Simulation summary

Compound; Space group; System; Method; Defect formation energy (DFE) with E_F at the center of the band gap, under defect-favoring growth conditions [eV]; Interstitial formation energy at mid-gap (elemental reference) [eV]
Cu2SiTe2Se; Cmc2_1; interstitial C atom (C_i); the study of a defect (r²SCAN, against HSE06's band edges); 2.74; 2.44